At the HSE06 with spin-orbit coupling level, Al2SeSi (space group I-42d) shows an E_inv (HSE06, negative for inverted bands) of 1.96 eV, a HSE06+SOC band gap of 1.79 eV and a HSE06 topological band gap of 0.00 eV.